DFT results

When triclinic C9H6DyN3O7 (P-1, triclinic) is calculated with r2SCAN+rVV10, the per-atom electron population of the occupied Dy(5d) states is 1.2, the mean energy of the filled dysprosium 5d states measured from the valence band edge is -4.37 eV, the per-atom electron population of the occupied C(2p) states is 2.2, the mean energy of the filled carbon 2p states measured from the valence band edge is -5.71 eV, the per-atom electron population of the occupied O(2p) states is 4.7 and the mean energy of the filled oxygen 2p states measured from the valence band edge is -3.84 eV.